alpha-Al2O3, wavelength: 193, thickness: 2000, diameter: 80, bias: 5, gap: HSE06, bands: semilocal, hole mobility: 3; a photodiode's simulation (drift-diffusion from r2SCAN and HSE06, with an input set by hand) (remark: with an input set by hand); quantum efficiency at a wavelength of 193 nm: 0.00 %; η × f_3dB: 0.00 GHz
MgGa6SiO12 in R-3, wavelength: 193, thickness: 1200, diameter: 40, bias: 3, gap: HSE06, bands: semilocal; a photodiode's simulation (drift-diffusion, with HSE06's gap and AMSET on r2SCAN's bands); quantum efficiency at a wavelength of 193 nm: 100 %; photodiode saturation current density: 3221.1 A/cm²